Within r²SCAN, CsRb2Ga3F12 (R-3m) is found to have a CBM effective mass of 0.55 m₀.

Na3LiNiTeO6 (C2) was studied in r2SCAN+U, where its CBM effective mass equals 0.48 m₀.

Within HSE, SrSnSe2 (Cm) is found to have a CBM effective mass of 0.21 m₀.

Within r²SCAN, NaLiMgO2 (P3m1) is found to have a CBM effective mass of 0.42 m₀.

Within r2SCAN+rVV10, C10H10O2S2 (C2/c) is found to have a CBM effective mass of 2.60 m₀.

Within r2SCAN+U, MnNbO3 (P-1) is found to have a CBM effective mass of 2.20 m₀.

Ba2MgCl6 (P-62m) was studied in LDA, where its CBM effective mass equals 0.52 m₀.

Mn2AsPO7 (Cm) was studied in r2SCAN+U, where its CBM effective mass equals 0.49 m₀.

Ba3MgRhO6 (R-3c) was studied in r²SCAN, where its CBM effective mass equals 5.50 m₀.

GaTa4Te6Se2 (Imm2) was studied in r2SCAN+rVV10, where its CBM effective mass equals 0.99 m₀.

Within r²SCAN, TlTbW2O8 (C2/c) is found to have a CBM effective mass of 2.10 m₀.

C10H16N4O2 (P-1) was studied in r2SCAN+rVV10, where its CBM effective mass equals 28.00 m₀.

Within r2SCAN+rVV10, RbHIBr (Pm) is found to have a CBM effective mass of 0.39 m₀.

Within r2SCAN+rVV10, Cs2TlInCl4 (P2/m) is found to have a CBM effective mass of 0.53 m₀.

Within WC, InGaAl8As4P6 (Pm) (remark: doubtful) is found to have a CBM effective mass of 0.34 m₀.

Within GGA-PBEsol, lanthanum niobate (LaNbO4) (I41/amd) is found to have a CBM effective mass of 1.10 m₀.

CaGa2GeO6 (C2/c) was studied in r²SCAN, where its CBM effective mass equals 0.39 m₀.

Within r²SCAN, BeCr2S4 (Fd-3m) is found to have a CBM effective mass of 0.91 m₀.

Within r²SCAN, titanium niobium oxide (TiNb2O7) (Cm) is found to have a CBM effective mass of 0.95 m₀.

RbLaSe2 (R-3m) (lattice parameters set to RbLaS2 values) was studied in GGA-PBEsol, where its CBM effective mass equals 0.50 m₀.

Within r²SCAN, Pr(OH)2Cl (P21/m) is found to have a CBM effective mass of 0.96 m₀.

Within rVV10, C14H4Se12 (P21) (remark: doubtful: two programs disagree under rVV10) is found to have a CBM effective mass of 3.43 m₀.

Within r²SCAN, LiHgGaF6 (P-31c) is found to have a CBM effective mass of 0.56 m₀.

scheelite LuNbO4 (I41/a) was studied in r²SCAN (remark: doubtful), where its CBM effective mass equals 2.32 m₀.